Calculated properties

silver zinc vanadium oxide (AgZnVO4) (Pc) by DFT-PBEsol -> net spin moment 0.00 μB per atom
EuIrSn2 (Cmcm) by DFT (LDA) -> net spin moment 0.00 μB per atom
lithium bismuth oxide (LiBiO3) (C2/m) by r2SCAN+rVV10 -> net spin moment 0.00 μB per atom
calcium indium arsenide (Ca3In2As4) (Pnnm) by r2SCAN+rVV10 -> net spin moment 0.00 μB per atom